formula, space group, functional, remark, result
AlGa₂Gd₃Pd₃, #38, PET-OMat-S (machine-learned potential), -, Voigt–Reuss–Hill shear modulus 25.76 GPa; VRH Young's modulus 70.29 GPa; Voigt-Reuss-Hill Poisson ratio ν_VRH 0.364; longitudinal acoustic velocity (polycrystalline average) 3.748 km s⁻¹; transverse sound velocity v_t of the polycrystalline aggregate 1.732 km s⁻¹; Debye temperature from elastic wave velocities 212.0 K
Al2B4N5P, R3, PET-OMAD-S (machine-learned potential), -, Voigt–Reuss–Hill shear modulus 121.5 GPa; VRH Young's modulus 304.6 GPa; elastic stiffness constant C11 475.9 GPa; elastic stiffness constant C12 131.9 GPa; elastic stiffness constant C13 93.09 GPa; elastic stiffness constant C33 310.9 GPa
InSbTe₂, #123, DFT-r2SCAN, "doubtful: the k-mesh, or the interpolation on it, may be too coarse", Voigt–Reuss–Hill shear modulus 16.88 GPa; VRH Young's modulus 45.43 GPa; elastic stiffness constant C11 64.78 GPa; elastic stiffness constant C13 29.74 GPa; elastic stiffness constant C33 91.03 GPa
Pb₄SSe₂Te, #65, SevenNet-0 (machine-learned potential), -, Voigt–Reuss–Hill shear modulus 18.81 GPa; VRH Young's modulus 49.03 GPa; Voigt-Reuss-Hill Poisson ratio ν_VRH 0.303; longitudinal acoustic velocity (polycrystalline average) 2.931 km s⁻¹; transverse sound velocity v_t of the polycrystalline aggregate 1.557 km s⁻¹; Debye temperature from elastic wave velocities 165.5 K
Br₂CaCl₄KSb, #5, DFT-PBEsol, -, Voigt–Reuss–Hill shear modulus 4.90 GPa; VRH Young's modulus 13.06 GPa; Voigt-Reuss-Hill Poisson ratio ν_VRH 0.334; longitudinal acoustic velocity (polycrystalline average) 2.638 km s⁻¹; transverse sound velocity v_t of the polycrystalline aggregate 1.318 km s⁻¹
Mg₄STe₃, #160, PET-OMat-S (machine-learned potential), -, Voigt–Reuss–Hill shear modulus 12.59 GPa; VRH Young's modulus 33.92 GPa; elastic stiffness constant C11 56.36 GPa; elastic stiffness constant C12 28.10 GPa; elastic stiffness constant C13 24.75 GPa; elastic stiffness constant C33 65.46 GPa
Fe₂Ta₃, #139, PET-OMat-S (machine-learned potential), -, Voigt–Reuss–Hill shear modulus 55.15 GPa; VRH Young's modulus 151.2 GPa; elastic stiffness constant C11 252.1 GPa; elastic stiffness constant C12 172.0 GPa; elastic stiffness constant C13 162.0 GPa; elastic stiffness constant C33 259.3 GPa
AlAu₂InTe₄, #82, DFT-PBEsol, -, Voigt–Reuss–Hill shear modulus 17.57 GPa; VRH Young's modulus 47.50 GPa; elastic stiffness constant C11 68.21 GPa; elastic stiffness constant C12 45.97 GPa; elastic stiffness constant C13 46.38 GPa; elastic stiffness constant C33 66.54 GPa
AlCu₅, #65, MACE-MPA-0 (machine-learned potential), -, Voigt–Reuss–Hill shear modulus 45.88 GPa; VRH Young's modulus 122.9 GPa; Voigt-Reuss-Hill Poisson ratio ν_VRH 0.340; longitudinal acoustic velocity (polycrystalline average) 4.932 km s⁻¹; transverse sound velocity v_t of the polycrystalline aggregate 2.431 km s⁻¹; Debye temperature from elastic wave velocities 352.1 K
CuGeO₃, #161, MACE-MPA-0 (machine-learned potential), -, Voigt–Reuss–Hill shear modulus 56.75 GPa; VRH Young's modulus 153.8 GPa; elastic stiffness constant C11 288.6 GPa; elastic stiffness constant C12 157.7 GPa; elastic stiffness constant C13 114.8 GPa; elastic stiffness constant C33 252.4 GPa
BiSb3Se6, Pm, rVV10, -, Voigt–Reuss–Hill shear modulus 22.24 GPa; VRH Young's modulus 55.82 GPa; Voigt-Reuss-Hill Poisson ratio ν_VRH 0.255
Pb2Sn3HgTe6, C2/m, PET-MAD-S 1.6 (machine-learned potential), -, Voigt–Reuss–Hill shear modulus 17.46 GPa; VRH Young's modulus 45.50 GPa; Voigt-Reuss-Hill Poisson ratio ν_VRH 0.303; longitudinal acoustic velocity (polycrystalline average) 2.904 km s⁻¹; transverse sound velocity v_t of the polycrystalline aggregate 1.544 km s⁻¹; Debye temperature from elastic wave velocities 160.5 K